Simulation summary

Q: What does mBEEF give for Ga4AlN2As3 (space group #160)?
A: The electronic DOS in a window of about ±0.2 eV centered on the Fermi energy is 0.060 states/eV per atom.

Q: What does r2SCAN meta-GGA give for cubic tetranickel nitride?
A: The electronic DOS in a window of about ±0.2 eV centered on the Fermi energy is 1.371 states/eV per atom, the spin polarization near E_F is -66.17 % and the largest single-site spin moment (m_max) is 0.789 μB.